First-principles data

Sb2O2BrCl (P-1) / an independent-particle absorption spectrum (r2SCAN, shifted to HSE06's gap) / absorption onset (α = 1 μm⁻¹) 3.50 eV / IPA optical dielectric constant 4.24 / Abbe coefficient 17.0 / polarization-dependent absorption edge shift 0.87 eV / optical birefringence at 350 nm 0.767 / optical constant n at 350 nm 2.48
BOs₂W (No. 62) / r2SCAN meta-GGA / density 19.21 g/cm^3 / signed distance to the hull of all other phases (positive above) 94 meV/atom / E_coh 7.70 eV/atom / total DOS at the Fermi energy 0.52 per eV per atom
CN₃Zr₄ (No. 221) / DFT (PBEsol) / dimensionless electron–phonon coupling λ_el-ph 0.549 / average distance an electron travels between collisions at room temperature 7.074 nm
Ni3Sc2S2 (R-3m) / MACE-MPA-0 (machine-learned potential) / atomic volume 15.1 Å³/atom
CN₄Si₂ (No. 41) / r2SCAN+rVV10 / density 2.25 g/cm^3 / signed distance to the hull of all other phases (positive above) 101 meV/atom / E_coh 6.02 eV/atom
AuCsS₃ (No. 11) / DFT (PBEsol) / theoretical smallest valence-to-conduction band separation at the same k-point 1.48 eV
Bi₃BrTe (No. 160) / r2SCAN with spin-orbit coupling / E_inv (r2SCAN, negative for inverted bands) -0.01 eV
RuTi (No. 221), same cell size and shape as VRu / PBE+SOC / theoretical band-gap energy 0.00 eV [experimental value: unstrained RuTi (B2, Pm-3m): band gap = 0 eV (a metal, no gap)]